Simulation summary

Cs2K2Sb2Zn in #166
functional: DFT-LDA
cell volume (hexagonal axes): 894.0 Å³
number of formula units Z: 3

In2Se5Te in #2
functional: r2SCAN+rVV10
cell volume: 2289 Å³
number of formula units Z: 10

C4H4N4Cl2 in P21/c
functional: r2SCAN+rVV10
cell volume (28 atoms): 317.5 Å³
volume per atom: 11.34 Å³

PbSe4Sn3 in #65
functional: revTPSS
cell volume (Z = 2): 436.0 Å³
volume per atom: 27.25 Å³

Cu6Ga6Y in #71
functional: r2SCAN meta-GGA
cell volume (26 atoms): 371.8 Å³

Sr2As2O2Te3 in C2/m
functional: DFT (PBEsol)
cell volume (18 atoms): 438.1 Å³

H2O6P2Zr in #164
functional: PET-MAD-S 1.6+D3(BJ) (machine-learned potential)
cell volume: 140.7 Å³
number of atoms in the cell: 11

Sr2CuAsN in P21/m
functional: r2SCAN meta-GGA
cell volume: 219.4 Å³
number of formula units Z: 2
volume per atom: 21.94 Å³

phenacite-type Ge3N4
functional: DFT (PBEsol)
cell volume (Z = 2): 173.0 Å³

AgIn2Sc3 in #123
functional: HSE06 hybrid DFT
cell volume (6 atoms): 130.5 Å³

CoNi7Si2Ge2 in Pm
functional: PET-OMat-S (machine-learned potential)
cell volume: 136.8 Å³
number of atoms in the cell: 12
volume per atom: 11.40 Å³

AlSb in #166
functional: DFT (PBEsol)
cell volume (hexagonal axes): 133.6 Å³
number of atoms in the cell: 6
volume per atom: 22.26 Å³

Au5W in #189
functional: MACE-MPA-0 (machine-learned potential)
cell volume (Z = 1): 104.0 Å³
volume per atom: 17.33 Å³

Ag2AuCu5 in #38
functional: r2SCAN meta-GGA
cell volume: 220.0 Å³
number of formula units Z: 2

FLi in #194
functional: HSE06 hybrid DFT
cell volume: 32.40 Å³
number of atoms in the cell: 4
volume per atom: 8.100 Å³

Si-III
functional: DFT-LDA
cell volume (16 atoms): 287.8 Å³
volume per atom: 17.99 Å³

Cr2O11Sb2 in #166
functional: r2SCAN+U
cell volume (hexagonal axes): 653.4 Å³
number of atoms in the cell: 45

N3NbTa2 in #189
functional: revPBE
cell volume (Z = 1): 69.97 Å³
volume per atom: 11.66 Å³

AsNiP2Si in #8
functional: r2SCAN meta-GGA
cell volume: 163.4 Å³
number of formula units Z: 2

Al8Au4BaSi in #99
functional: r2SCAN meta-GGA
cell volume (Z = 1): 270.6 Å³

Ruddlesden–Popper Sr3Ti2O7 in I4/mmm
functional: DFT (PBE)
cell volume (24 atoms): 316.6 Å³

B6CoScV in #10
functional: r2SCAN meta-GGA
cell volume (Z = 4): 298.4 Å³

coloradoite (HgTe)
functional: rev-vdW-DF2
cell volume (8 atoms): 296.6 Å³

GaSbSr in #146
functional: PET-OMAD-S (machine-learned potential)
cell volume (hexagonal axes, Z = 12): 1078 Å³